DFT results

Compound	Symmetry	Theory	Result
C10H12ClNO3S	P-1	r2SCAN+rVV10	principal component of the electric field gradient at the nitrogen site -8.46 ×10²¹ V/m²; EFG asymmetry parameter η at the N site 0.43; modulus of the nitrogen nuclear quadrupole coupling e²Qq/h 4.18 MHz; highest-frequency N NQR line 3.59 MHz; principal component of the electric field gradient at the sulfur site 5.52 ×10²¹ V/m²; EFG asymmetry parameter η at the S site 0.08
rubidium tungsten oxide Rb2WO4	C2/m, No. 12	DFT (r2SCAN)	principal component of the electric field gradient at the tungsten site -6.26 ×10²¹ V/m²; EFG asymmetry parameter η at the W site 0.66
intermetallic W5Mo6Al	Immm, No. 71	DFT (r2SCAN)	principal component of the electric field gradient at the aluminum site 0.20 ×10²¹ V/m²; EFG asymmetry parameter η at the Al site 0.22; modulus of the aluminum nuclear quadrupole coupling e²Qq/h 0.720 MHz; highest-frequency Al NQR line 0.214 MHz
yttrium indium tin chloride YInSn2Cl8	P-1, No. 2	r2SCAN+rVV10	principal component of the electric field gradient at the yttrium site -3.32 ×10²¹ V/m²; EFG asymmetry parameter η at the Y site 0.27; principal component of the electric field gradient at the indium site -3.86 ×10²¹ V/m²; EFG asymmetry parameter η at the In site 0.68; modulus of the indium nuclear quadrupole coupling e²Qq/h 72.0 MHz; highest-frequency In NQR line 11.5 MHz
K2NpPuBr8	P-1	r2SCAN+U	principal component of the electric field gradient at the potassium site 1.29 ×10²¹ V/m²; EFG asymmetry parameter η at the K site 0.74; modulus of the potassium nuclear quadrupole coupling e²Qq/h 1.87 MHz; highest-frequency K NQR line 1.02 MHz
EuCdB5O10	P21/c, No. 14	DFT (r2SCAN)	principal component of the electric field gradient at the cadmium site 6.95 ×10²¹ V/m²; EFG asymmetry parameter η at the Cd site 0.71
intermetallic ZrTaMn2	P4/mmm, No. 123	DFT (r2SCAN)	principal component of the electric field gradient at the zirconium site -2.45 ×10²¹ V/m²; EFG asymmetry parameter η at the Zr site 0.00; modulus of the zirconium nuclear quadrupole coupling e²Qq/h 10.4 MHz; highest-frequency Zr NQR line 3.13 MHz; principal component of the electric field gradient at the tantalum site 2.91 ×10²¹ V/m²; EFG asymmetry parameter η at the Ta site 0.00
cesium sodium lead bromide Cs3Na3PbBr8	R-3m, No. 166	r2SCAN+rVV10	principal component of the electric field gradient at the cesium site -10.3 ×10²¹ V/m²; EFG asymmetry parameter η at the Cs site 0.56; modulus of the cesium nuclear quadrupole coupling e²Qq/h 0.854 MHz; highest-frequency Cs NQR line 0.177 MHz; principal component of the electric field gradient at the sodium site 0.156 ×10²¹ V/m²; EFG asymmetry parameter η at the Na site 0.87
potassium cadmium rhodium oxide K3Cd2RhO6	C2/m, No. 12	DFT (r2SCAN)	principal component of the electric field gradient at the cadmium site 7.85 ×10²¹ V/m²; EFG asymmetry parameter η at the Cd site 0.08
intermetallic Ca3Pd3Ga2	Cmcm, No. 63	DFT (r2SCAN)	principal component of the electric field gradient at the gallium site 3.19 ×10²¹ V/m²; EFG asymmetry parameter η at the Ga site 0.73; modulus of the gallium nuclear quadrupole coupling e²Qq/h 13.2 MHz; highest-frequency Ga NQR line 7.16 MHz
C5H4MgN2O5	P21	r2SCAN+rVV10	principal component of the electric field gradient at the magnesium site 0.74 ×10²¹ V/m²; EFG asymmetry parameter η at the Mg site 0.47; modulus of the magnesium nuclear quadrupole coupling e²Qq/h 3.54 MHz; highest-frequency Mg NQR line 1.02 MHz
BaMgSnAs2	Cmc21	r2SCAN+rVV10	principal component of the electric field gradient at the barium site -7.59 ×10²¹ V/m²; EFG asymmetry parameter η at the Ba site 0.94; modulus of the barium nuclear quadrupole coupling e²Qq/h 43.3 MHz; highest-frequency Ba NQR line 24.7 MHz; principal component of the electric field gradient at the magnesium site 0.43 ×10²¹ V/m²; EFG asymmetry parameter η at the Mg site 0.28
titanium tantalum carbide Ti4Ta2C5	C2/m, No. 12	DFT (r2SCAN)	principal component of the electric field gradient at the titanium site 3.35 ×10²¹ V/m²; EFG asymmetry parameter η at the Ti site 0.15; modulus of the titanium nuclear quadrupole coupling e²Qq/h 20.0 MHz; highest-frequency Ti NQR line 4.27 MHz; principal component of the electric field gradient at the tantalum site 23.0 ×10²¹ V/m²; EFG asymmetry parameter η at the Ta site 0.23
intermetallic V2Mo6Cr	P-3m1, No. 164	DFT (r2SCAN)	principal component of the electric field gradient at the vanadium site 0.00 ×10²¹ V/m²; principal component of the electric field gradient at the chromium site -0.12 ×10²¹ V/m²; EFG asymmetry parameter η at the Cr site 0.00; modulus of the chromium nuclear quadrupole coupling e²Qq/h 0.426 MHz; highest-frequency Cr NQR line 0.213 MHz
intermetallic Y8IrAg2	C2/m, No. 12	DFT (r2SCAN)	principal component of the electric field gradient at the silver site -9.56 ×10²¹ V/m²; EFG asymmetry parameter η at the Ag site 0.53
Zr5P2Te4	R-3m, No. 166	r2SCAN+rVV10	principal component of the electric field gradient at the phosphorus site 0.12 ×10²¹ V/m²; EFG asymmetry parameter η at the P site 0.00